Calculated properties

| compound | symmetry | functional | result |
|---|---|---|---|
| MgBeTe2 | I-42d | the study of doping limits (r²SCAN+rVV10, against HSE06's band edges) | n-type doping limit below the CBM 0.58 eV; lowest Fermi level attainable by p-type doping, referenced to the VBM -0.30 eV; larger of the n-type and p-type doping limits 0.58 eV |
| Bi2O3 | P-421c | the study of doping limits (r²SCAN, against HSE06's band edges) | n-type doping limit below the CBM 0.02 eV |
| tetragonal ordered InSb0.5As0.5 | I-42d | the study of doping limits (r²SCAN+rVV10, against HSE06's band edges) | n-type doping limit below the CBM -0.99 eV |
| tetragonal Cu2CdSnTe4 | I-42m | the study of doping limits (r²SCAN+rVV10, against HSE06's band edges) | n-type doping limit below the CBM 0.30 eV; lowest Fermi level attainable by p-type doping, referenced to the VBM -0.07 eV |
| Ag2InBS4 | I-4 | the study of doping limits (r²SCAN+rVV10, against HSE06's band edges) | n-type doping limit below the CBM 0.88 eV; lowest Fermi level attainable by p-type doping, referenced to the VBM 0.08 eV |
| monoclinic Ag2HgSnTeSe3 | Cm | the study of doping limits (r²SCAN+rVV10, against HSE06's band edges) | n-type doping limit below the CBM -0.22 eV; lowest Fermi level attainable by p-type doping, referenced to the VBM 0.12 eV |
| orthorhombic BaYCuS3 | Cmcm | the study of doping limits (r²SCAN, against HSE06's band edges) | n-type doping limit below the CBM 0.36 eV; lowest Fermi level attainable by p-type doping, referenced to the VBM -0.33 eV; min(n-type doping limit below CBM, p-type doping limit above VBM) -0.33 eV |
| rhombohedral Lu3ScS6 | R3 | the study of doping limits (r²SCAN, against HSE06's band edges) | n-type doping limit below the CBM 0.23 eV; lowest Fermi level attainable by p-type doping, referenced to the VBM 0.65 eV |
| triclinic Ba4ZrN4 | P-1 | the study of doping limits (r²SCAN, against HSE06's band edges) | n-type doping limit below the CBM 0.17 eV; lowest Fermi level attainable by p-type doping, referenced to the VBM 0.73 eV; larger of the n-type and p-type doping limits 0.73 eV |